Simulation summary

Within r2SCAN with HSE06's shift, amorphous As17Ge11Si10Se62 (remark: a learned potential made the glass; this method failed a lab check: Tauc gap, between like materials) is found to have a theoretical E_g (Tauc) of 1.915 eV.
Al6Ge (space group Cmcm) was studied in DFT-r2SCAN, where its mean atomic volume equals 17 Å3/atom.
Valence-band holes in aluminum antimonate (AlSbO4) (space group Cmmm) was studied in r2SCAN + SOC, where its maximum PF/τ at 300 K equals 4.7 ×10¹⁰ W/(m K² s), its maximum PF/τ at 600 K equals 13 ×10¹⁰ W/(m K² s) and its maximum PF/τ at 900 K equals 23 ×10¹⁰ W/(m K² s).
Within DFT-r2SCAN, RePd12 (space group Im-3) is found to have a frequency of the lowest Γ-point optical mode (negative values denote imaginary frequencies) of 79.45 cm^-1.
Within r2SCAN + SOC, Hf2Fe2Ge2C (space group C2/m) is found to have a magnetocrystalline anisotropy K of 1.16 MJ/m³ and a magneto-crystalline anisotropy energy E_MCA of 0.37 meV per magnetic atom.
Within r2SCAN+rVV10, hexagonal LaCu2(0001)/orthorhombic Sb2S3(100) (remark: this method failed a lab check: work of separation) is found to have a work of separation of 2.69 J m⁻².
Within DFT-r2SCAN, a (100)-oriented surface of Zr3Fe (space group C2/m) (top layer Zr, then 2 Zr) is found to have a m_loc of the uppermost Fe sites of 1.36 μ_B.
apatite-type Ba10(PO4)6S was studied in DFT-r2SCAN, where its band gap pressure coefficient equals 11.1 meV/GPa, its theoretical change in band gap per unit volumetric strain equals -0.73 eV, its theoretical direct band gap deformation potential ∂E_g,dir/∂ln V equals -0.73 eV and its bulk modulus −V(∂P/∂V) equals 65.8 GPa.
Within r2SCAN shifted to the HSE06 gap, Rb2FePu3O12 (space group C2/m) is found to have a RI at 589 nm (vibration direction 8° from a) of 2.52, a refractive index (589 nm, nearly ⊥ ab plane) of 2.60 and a n_b(589 nm) of 3.06.
Within r2SCAN, from the optical spectrum, Pd13Te2 (space group P-1) is found to have a Drude plasma frequency of 3.22 eV.
Within r2SCAN+U and HSE06, KTl2MoF6 (space group Fm-3m) (remark: has imaginary modes) is found to have an electronic dielectric constant of 2.65, a refractive index n of 1.63, an optical anisotropy Δn of 0.000, an electronic zero-frequency reflectivity R(0) of 0.057, an electronic part of the polarisability (α_el) of 15.7 Å³ per formula unit and a highest LO frequency of the IR-active modes of 535 cm^-1.
Within r2SCAN+rVV10, trigonal GeO2(10-10)/face-centered cubic Pt(111) (remark: this method missed its lab check) is found to have a static ε_zz of the film (z along the normal) of 6.43.
Within r2SCAN + SOC, electron carriers in C2H6N4NaO4P (space group C2/c) is found to have a maximum PF/τ at 300 K of 6.6 ×10¹⁰ W/(m K² s), a maximum PF/τ at 600 K of 14 ×10¹⁰ W/(m K² s) and a maximum PF/τ at 900 K of 18 ×10¹⁰ W/(m K² s).
Pt4Ni5PdCu2 (space group I4mm) was studied in DFT-PBEsol, where its mean atomic volume equals 13 Å3/atom.
Within r2SCAN+D4, AsP (space group Cmc21) (temperature: 300) is found to have a κ_L along c at 300 K (r2SCAN-BTE) of 20.45 W/mK.
Cs2Pt(NO3)5 (space group P3221) was studied in DFT-r2SCAN, where its net magnetization equals 0.032 T.
Within DFT-r2SCAN, ζ′-Au5Sn is found to have a mean Au Bader volume of 18.7 Å3 and a mean Sn Bader volume of 16.7 Å3.
Within DFT-HSE06, double perovskite Sr2CoNbO6 (space group Fm-3m) is found to have a theoretical E_gap of 3.8 eV.
MgBeGe2P4 (space group I-4) was studied in DFT-PBEsol (remark: doubtful), where its average high-frequency dielectric constant equals 10.70 and its orientationally averaged refractive index in the long-wavelength limit equals 3.271.
Within DFT-r2SCAN, Ca2MgRh4As3 (space group P-4m2) is found to have an interband ε_2 at 0.5 eV of 54, an interband ε_2 at 0.75 eV of 46, an interband ε_2 at 1 eV of 37, an interband ε_2 at 1.25 eV of 24, an interband ε_2 at 1.5 eV of 20 and an interband ε_2 at 2 eV of 16.
ZnHf4N3 (space group P63/mmc) was studied in DFT-r2SCAN, where its ρλ along the worst axis equals 22.0 ×10⁻¹⁶ Ω m².
Y3As2Se (space group Immm) was studied in DFT-r2SCAN, where its theoretical E_gap equals 0.0 eV.
Within DFT-r2SCAN, Mn2Mo2Fe (space group P4/n) (2 + 2 superlattice) (remark: doubtful: it includes the strain energy of another functional's geometry) is found to have a ΔH_f of 0.3 eV atom⁻¹.
Interstitial Li in palladium iodate (Pd(IO3)2) (space group Pbca) was studied in DD-RSH-CAM (remark: further charges may be stable), where its (+1/0) donor level above the valence band equals 2.86 eV and its (+1/0) donor level below the conduction band equals 1.45 eV.
Electrons in Bi2(SO4)(TeO3)2 (space group C2/c) was studied in r2SCAN + SOC, where its maximum PF/τ at 300 K equals 7.6 ×10¹⁰ W/(m K² s), its maximum PF/τ at 600 K equals 9.9 ×10¹⁰ W/(m K² s) and its maximum PF/τ at 900 K equals 10 ×10¹⁰ W/(m K² s).
Within DFT-r2SCAN, TiIr6Ga5 (space group Immm) is found to have a Ti 3d PDOS per atom integrated over occupied states of 2.7, a band center ε_3d − E_F of occupied Ti states of -3.39 eV, an Ir 5d PDOS per atom integrated over occupied states of 8.1, a band center ε_5d − E_F of occupied Ir states of -3.33 eV, a Ga 4s PDOS per atom integrated over occupied states of 1.0 and a band center ε_4s − E_F of occupied Ga states of -8.40 eV.
Within DFT-r2SCAN, Mg2Pd3Pt3 (space group Pmmm) is found to have a real relative permittivity (n² − k²) at 633 nm of -8.3 and an ε″(633 nm) of 18.
A freestanding sheet of TiSSe (+2% uniaxial strain in its plane, at right angles to a shortest lattice vector) was studied in SevenNet-l3i5 (machine-learned potential), where its frequency of the lowest Γ-point optical mode (negative values denote imaginary frequencies) equals 105.8 cm^-1.
Within DFT-r2SCAN, Ti4C2SbTe (space group P-6m2) is found to have a Sb 5p PDOS per atom integrated over occupied states of 3.6, a band center ε_5p − E_F of occupied Sb states of -3.70 eV, a Te 5s PDOS per atom integrated over occupied states of 1.7, a band center ε_5s − E_F of occupied Te states of -12.70 eV, a Te 5p PDOS per atom integrated over occupied states of 4.4 and a band center ε_5p − E_F of occupied Te states of -4.47 eV.
V4ZnAlN2 (space group P-6m2) was studied in DFT-r2SCAN, where its Fermi-level DOS projected onto V 3d orbitals (per eV per V atom) equals 0.72, its Fermi-level DOS projected onto Zn 3d orbitals (per eV per Zn atom) equals 0.011, its Fermi-level DOS projected onto Al 3p orbitals (per eV per Al atom) equals 0.066 and its Fermi-level DOS projected onto N 2p orbitals (per eV per N atom) equals 0.057.
Within DFT-r2SCAN, Cu4NiSe4 (space group I-42m) is found to have a mean Cu Bader volume of 13.9 Å3, a mean Ni Bader volume of 12.2 Å3 and a mean Se Bader volume of 25.2 Å3.
Ca2AlTiSi2O9F (space group P1) was studied in DFT-r2SCAN, where its Al 3p PDOS per atom integrated over occupied states equals 0.6, its occupied Al 3p band centre relative to the VBM equals -4.18 eV, its Ti 3d PDOS per atom integrated over occupied states equals 2.0, its occupied Ti 3d band centre relative to the VBM equals -3.15 eV, its Si 3p PDOS per atom integrated over occupied states equals 0.9 and its occupied Si 3p band centre relative to the VBM equals -3.82 eV.